Nb3V2Tl (No. 65) by PBEsol+DMFT -> electronic specific heat coefficient 18.126 mJ/(mol K²)
BaLaTi2O5 (No. 123) by PBEsol+DMFT -> electronic specific heat coefficient 12.663 mJ/(mol K²)
Ti2Cu2GeSiSb2 (No. 115) by PBEsol+DMFT -> electronic specific heat coefficient 6.312 mJ/(mol K²)
TiAl2Pt (No. 123) by PBEsol+DMFT -> electronic specific heat coefficient 5.540 mJ/(mol K²)
Hf4Ni4BiSb3 (No. 38) by PBEsol+DMFT -> electronic specific heat coefficient 15.28 mJ/(mol K²)
VReS3Te (No. 156), on the lattice of MoReS3Te by PBEsol+DMFT -> electronic specific heat coefficient 18.210 mJ/(mol K²)
ZrCo2P2 (No. 164), at 3 GPa by PBEsol+DMFT -> electronic specific heat coefficient 13.500 mJ/(mol K²)
Y3NiGa3Sn2 (10-10) (No. 189), 6.2 Å film by PBEsol+DMFT -> electronic specific heat coefficient 11.889 mJ/(mol K²)
IrCo2CuGa4 (No. 166) by PBEsol+DMFT -> electronic specific heat coefficient 13.056 mJ/(mol K²)
Ta2Co2Ag (P4/mbm) by PBEsol+DMFT -> electronic specific heat coefficient 10.715 mJ/(mol K²)
ordered Ta0.5Nb0.5S2 (No. 187), 1 + 1 superlattice by PBEsol+DMFT -> electronic specific heat coefficient 6.543 mJ/(mol K²)
CoSnSi (F-43m) by PBEsol+DMFT -> electronic specific heat coefficient 4.056 mJ/(mol K²)